First-principles data

r2SCAN meta-GGA run on orthorhombic NbW5Mo6 [Immm] finished: Nb 4d electron count per atom (filled states) = 4.2, Nb 4d-band center vs. E_F (occupied states) = -2.70 eV, W 5d electron count per atom (filled states) = 4.8, W 5d-band center vs. E_F (occupied states) = -3.00 eV, Mo 4d electron count per atom (filled states) = 5.2, Mo 4d-band center vs. E_F (occupied states) = -2.89 eV
r2SCAN+D3(BJ) run on trigonal Zr3SSe3Te2 [P3m1], phosphorus substituting for tellurium (site 1 of 2), 1 in 8 finished: substitutional energy = 1.08 eV
r2SCAN+rVV10 run on yttrium oxyfluoride (0001) with a Co2MnSi(111) overlayer finished: d_min (film–substrate) = 2.03 angstrom, interfacial dipole energy = 1.22 eV
r2SCAN meta-GGA run on monoclinic PdCuGa5 [C2/c] finished: principal component of the electric field gradient at the palladium site = -2.49 ×10²¹ V/m², EFG asymmetry parameter η at the Pd site = 0.29, Pd quadrupolar coupling constant C_Q (absolute value) = 39.8 MHz, highest NQR transition frequency for Pd = 11.7 MHz, principal component of the electric field gradient at the copper site = 1.88 ×10²¹ V/m², EFG asymmetry parameter η at the Cu site = 0.40
DFT (PBEsol) run on tetragonal AgZr2Sn [I4/mmm] finished: computed band gap = 0.00 eV
r2SCAN+rVV10 run on orthorhombic C7H6Cl3NO3 [P2_12_12_1] finished: Bader volume averaged over C sites = 6.5 Å^3, Bader volume averaged over H sites = 6.2 Å^3, Bader volume averaged over O sites = 16.4 Å^3, Bader volume averaged over N sites = 10.3 Å^3, Bader volume averaged over Cl sites = 28.3 Å^3
r2SCAN meta-GGA run on cubic Ba2ZnSbO6 [Fm-3m] finished: volume magnetization μ_0M = 0.085 T, spin polarization at E_F = -99 %
r2SCAN+SOC run on monoclinic Ba2GeP2 [P2_1/c] (remark: The undoped crystal's own electrons and holes change the coefficient by 10 μV/K or more up to 10¹⁸ per cm³ at 600 K and up to 10¹⁹ at 900 K, and the second set's often at heavier doping and lower temperature too. Those values, of which some even have their sign reversed, hang on the gap, and on giving electrons and holes the same relaxation time. r2SCAN usually makes a gap too narrow. HSE06 gives these bands a gap of 0.94 eV) finished: Seebeck coefficient S of the undoped material in its most conductive direction at 600 K = -398 μV/K, Seebeck coefficient S of the undoped material in its most conductive direction at 900 K = -277 μV/K, undoped Seebeck coefficient along the second-best conducting direction at 600 K = -584 μV/K, undoped Seebeck coefficient along the second-best conducting direction at 900 K = -446 μV/K, thermopower S at 600 K (undoped, direction of third-highest electrical conductivity) = 402 μV/K, thermopower S at 900 K (undoped, direction of third-highest electrical conductivity) = 275 μV/K
r2SCAN+rVV10 run on triclinic C10H5ClF2N2OS [P-1] finished: electron density-of-states effective mass = 6.6 m₀, effective conduction band density of states (300 K) = 4.3e+20 cm^-3, energy separation to the next conduction band = 0.06 eV, hole effective mass m_h* = 5.9 m₀, m_dh* = 9.8 m₀, effective density of states for holes at T = 300 K = 7.7e+20 cm^-3
HSE06 hybrid DFT run on triclinic C32H22O2 [P-1] finished: computed direct band gap = 1.98 eV, computed band gap in the presence of spin-orbit coupling = 1.94 eV
HSE06 hybrid DFT run on Ge, complex of fluorine at an interstitial site and a tin substitutional finished: binding energy E_b (p-type limit, E_F = E_v, positive if bound) = -0.02 eV, binding energy E_b (E_F = E_v + E_g/2, positive if bound) = 0.09 eV, binding energy E_b (n-type limit, E_F = E_c, positive if bound) = 0.09 eV, binding energy E_b (neutral pair from neutral constituents, positive if bound) = 0.09 eV
PBE0 run on theta-Al2O3 [C2/m], Ga on Al's site next to a vacancy of O (remark: Ga_Al–v_O(+2) has rearranged away from the named sites) finished: binding energy E_b ((Ga_{Al}–V_{O})•• from Ga_{Al}× + V_{O}••, positive if bound) = 0.03 eV